First-principles data

formula	space group	case	method	result
Sc2PbP	R-3m	-	Eliashberg theory (on r2SCAN's linear response, with PBEsol's spin-orbit correction)	Sommerfeld constant from r2SCAN with any spin-orbit coupling correction included 4.56 mJ/(mol K²); anisotropic Eliashberg Tc with the r2SCAN functional (incl. SOC correction, if any) 0.2 K; electron-phonon coupling strength 0.32; isotropic Migdal–Eliashberg critical temperature 0.0 K; r2SCAN λ⟨ω²⟩ with spin-orbit correction where applied 86 meV²; ω$_{log}$ (r2SCAN, with any SOC correction) 8.9 meV
NaZnGe	Imm2	-	r2SCAN with the coupling to phonons	Sommerfeld constant from r2SCAN with any spin-orbit coupling correction included 4.04 mJ/(mol K²)
Sc3ZrN4	Cmmm	-	r2SCAN with the coupling to phonons	Sommerfeld constant from r2SCAN with any spin-orbit coupling correction included 3.66 mJ/(mol K²)
Ca3Rh5In	P-3m1	spin-orbit: if heavy	r2SCAN with the coupling to phonons	Sommerfeld constant from r2SCAN with any spin-orbit coupling correction included 13.71 mJ/(mol K²)
Mo$_{2}$Ir$_{3}$B$_{5}$	No. 44	-	Eliashberg theory (on r2SCAN's linear response, with PBEsol's spin-orbit correction)	Sommerfeld constant from r2SCAN with any spin-orbit coupling correction included 11.11 mJ/(mol K²); anisotropic Eliashberg Tc with the r2SCAN functional (incl. SOC correction, if any) 0.4 K; electron-phonon coupling strength 0.38; isotropic Migdal–Eliashberg critical temperature 0.3 K; intrinsic London penetration depth from r²SCAN, with any correction for spin-orbit coupling 59 nm; ξ$_{clean}$ 1409 nm